With DFT-HSE06, we obtain for InGa3P2Sb2 in Cmm2 (-1.5% uniaxial strain along [100]) a calculated band gap of 0.47 eV. With r²SCAN+U+rVV10, we obtain for CdI2-type CoBr2 a 1D u_rms(Co) at 0 K of 0.050 angstrom and a 1D u_rms(Br) at 0 K of 0.046 angstrom. Calculations on NdZn(100)/Pb2ZrTiO6(110) [perovskite (100)] with r²SCAN+rVV10 yield a minimum atom–atom distance between film and substrate of 2.49 angstrom. With optPBE-vdW, we obtain for B2 AlRh in Pm-3m ((111) in-plane biaxial strain of +2%, no out-of-plane cell relaxation) a lowest ω_opt(Γ) (< 0 if imaginary) of 233.5 1/cm. Calculations on substitutional Cd on the In site in monoclinic In2Se5 in C2/m with the study of a defect (r²SCAN+rVV10, along one configuration coordinate) yield a room-temperature spectral width of the acceptor emission of 0.26 eV. Calculations on Ba4Ta2O9 in C2/c with DFT-r2SCAN yield an energy above hull (E_hull) of 20 meV per atom, a cohesive energy per atom of 6.52 eV/atom, a density ρ of 7.02 g/cm^3 and a formation energy with SOC of -3.211 eV/atom. Calculations on LiO(0001) covered by Hf(0001) with r²SCAN+rVV10 with HSE06 band edges (remark: this method failed a lab check: a barrier's change between two metals on one substrate) yield an n-type Schottky barrier height of 3.31 eV and a p-type Schottky barrier height of 1.05 eV. With r²SCAN+U, we obtain for rhombohedral MnK4F6 in R-3c a formation enthalpy of -2.98 eV/atom.